Calculated properties

r²SCAN run on MgAgAs-type LuNiSb finished: rms displacement along one axis at 0 K (Lu) = 0.031 Å, rms displacement along one axis at 0 K (Ni) = 0.042 Å, rms displacement along one axis at 0 K (Sb) = 0.033 Å
r²SCAN run on KRa2IO6 (Fm-3m) finished: electron density of states mass = 0.47 m_e, effective density of conduction states at 300 K = 8.1e+18 per cm³, distance to the next conduction band = 2.00 eV, hole mass = 3.9 m_e, hole density of states mass = 14 m_e, effective density of valence states at 300 K = 1.3e+21 per cm³
r²SCAN run on vanadium tungsten boride (VWB4) (Pmmm), superlattice period 1 + 1 finished: density of states within about 0.4 eV of the Fermi level = 0.439 states/eV per atom
r²SCAN run on intermetallic Rh5CuAl6 (Immm) finished: absorption of a small sphere in water (400 to 700 nm) = 25 μm²/μm³, absorption of a small sphere in water (700 to 1350 nm) = 5.1 μm²/μm³
PBEsol run on K2FeO6I (Fm-3m), neutral I vacancy, 40-atom cell (remark: not the ground state; doubtful: the moment doesn't fit the electron count, so bands are partly filled on this k-mesh) finished: net spin moment of the cell = 13.26 μB, largest spin moment on one atom = 3.659 μB
r2SCAN with HSE06 band edges run on potassium copper zirconium sulfide (KCuZrS3) (Cmcm), Ho incorporated on the Cu sublattice, at the chemical potential limit most favorable to the defect (remark: further charges may be stable) finished: formation energy with Fermi level in mid gap = 2.13 eV
r2SCAN+rVV10 run on PuBrF6 (C2/m) finished: electrons per atom (filled shells, Pu 6d) = 1.2, band centre from the valence band top (filled shells, Pu 6d) = -4.54 eV, electrons per atom (filled shells, Pu 5f) = 4.5, band centre from the valence band top (filled shells, Pu 5f) = -2.15 eV, electrons per atom (filled shells, Br 4p) = 4.4, band centre from the valence band top (filled shells, Br 4p) = -0.85 eV
r²SCAN run on potassium indium bromide (KInBr3) (R3) finished: hole mass (harmonic mean over directions) = 1.109 m_e
r2SCAN+rVV10 with HSE06 band edges run on hexagonal NiAs(10-11) contact on orthorhombic ZrGeTe4(010) (remark: this method failed a lab check: a barrier's change between two metals on one substrate) finished: electron barrier = 0.51 eV
r2SCAN+SOC run on LiAlP2S6 (C2/c), free carriers (electrons) finished: highest power factor over relaxation time (300 K) = 17 ×10¹⁰ W/(m K² s), highest power factor over relaxation time (600 K) = 31 ×10¹⁰ W/(m K² s), highest power factor over relaxation time (900 K) = 42 ×10¹⁰ W/(m K² s)
GW (G0W0 from r2SCAN) run on double perovskite Ba2YSbO6 finished: computed band gap = 6.34 eV
r²SCAN run on SrNiC2 (Amm2), at 600 K finished: lattice thermal conductivity = 7.1 W/(m K), isotopically pure lattice thermal conductivity = 7.2 W/(m K), lattice thermal conductivity in 100 nm grains = 5.2 W/(m K), lattice thermal diffusivity = 2.7 mm²/s, isochoric heat capacity = 2.67 MJ/(m³ K), heat capacity weighted anharmonic linewidth percent of frequency = 2.8